Computed values

* Na5TbW4O16 [I41/a]: r²SCAN unit cell volume (Z = 4) 1478 Å³
* ReNi7 [Fm-3m]: TM (remark: doubtful) conventional cell volume 350.4 Å³, number of formula units Z 4
* zinc blende boron phosphide [F-43m]: PET-OMat-S+D3(BJ) (machine-learned potential) volume of the conventional unit cell 91.24 Å³, number of atoms in the cell 8, volume per atom 11.40 Å³
* Y6AsTe3Se2 [C2/m]: r2SCAN+rVV10 unit cell volume (24 atoms) 634.6 Å³
* Rh3P3I4Cl2 [Cm]: HSE06+D3(BJ) conventional cell volume (Z = 2) 550.1 Å³
* La4P2TeS [P2/m]: r2SCAN+rVV10 unit cell volume 228.5 Å³, number of atoms in the cell 8, volume per atom 28.56 Å³
* MgZrH4 [R-3m]: r²SCAN volume of the conventional unit cell (hexagonal axes) 321.8 Å³, number of formula units Z 6
* RbLiZnO2 [C2/m]: SevenNet-0 (machine-learned potential) unit-cell volume 290.0 Å³, number of formula units Z 4
* sodium bismuth sulfide [R-3m]: LDA cell volume V (hexagonal axes, 12 atoms) 275.7 Å³, volume per atom 22.97 Å³
* PtRh2Zn [Cmmm]: HSE volume of the unit cell (8 atoms) 111.6 Å³
* Ca6Pt2Au [P-31m]: GGA-PBEsol cell volume V 281.7 Å³, number of atoms in the cell 9
* Hf2ZrNiRh2Al3 [Amm2]: r²SCAN unit cell volume (18 atoms) 296.5 Å³
* VIr3 [Pm-3m]: LDA cell volume V (Z = 1) 53.48 Å³
* Ca2AlSi [Amm2]: GGA-PBEsol unit-cell volume (Z = 2) 201.9 Å³
* CdSnS3 [R-3]: PET-OMat-S+D3(BJ) (machine-learned potential) unit cell volume (hexagonal axes) 662.0 Å³, number of atoms in the cell 30, volume per atom 22.07 Å³
* tetragonal perovskite strontium stannate: MACE-MPA-0 (machine-learned potential) conventional cell volume 274.3 Å³, number of atoms in the cell 20
* TaMoTe4 [Pmn2_1]: r²SCAN unit cell volume (12 atoms) 322.4 Å³, volume per atom 26.87 Å³
* Co2PtPd2Ni3 [Pmm2]: EAM (force field) unit cell volume (Z = 1) 99.39 Å³, volume per atom 12.42 Å³
* In3Al4P4As3 [R3m]: PET-MAD-S 1.6 (machine-learned potential) cell volume V (hexagonal axes) 996.4 Å³, number of atoms in the cell 42
* BaO4Br2 [Ccce]: r2SCAN+D3(BJ) conventional cell volume 524.5 Å³, number of atoms in the cell 28, volume per atom 18.73 Å³
* Ti2VTa3Ge3 [Amm2]: GGA-PBEsol volume of the conventional unit cell (18 atoms) 281.9 Å³
* HfTiGa4 [Pmmm]: PET-OMat-S (machine-learned potential) cell volume 102.7 Å³, number of formula units Z 1
* La4BBrCl4 [C2/m]: r2SCAN+rVV10 conventional cell volume 599.6 Å³, number of atoms in the cell 20
* Nb2VN3 [P-6m2]: RPBE cell volume V (Z = 1) 62.48 Å³, volume per atom 10.41 Å³
* Sb4Se4TeS [P2/m]: PET-OMAD-S+D3(BJ) (machine-learned potential) unit cell volume 250.9 Å³, number of formula units Z 1, volume per atom 25.09 Å³
* Ti2Pd9Ge [P4/mmm]: r²SCAN cell volume 177.1 Å³, number of formula units Z 1
* CuIn2AsSe2 [I-4m2]: r²SCAN volume of the unit cell (Z = 2) 310.6 Å³
* Hf4CN3 [Cmmm]: PET-OMAD-S (machine-learned potential) cell volume 185.3 Å³, number of formula units Z 2
* Li2EuYbH6 [P4/mmm]: r²SCAN unit cell volume (Z = 1) 96.70 Å³
* Nb2V3Pt [Cmmm]: GGA-PBEsol cell volume 177.1 Å³, number of atoms in the cell 12, volume per atom 14.76 Å³
* MgCoCuZn [Pmmm]: GGA-PBEsol unit cell volume 50.37 Å³, number of atoms in the cell 4, volume per atom 12.59 Å³
* AgZnGaSe3 [Cm]: PET-MAD-S 1.6 (machine-learned potential) unit cell volume 290.0 Å³, number of atoms in the cell 12, volume per atom 24.16 Å³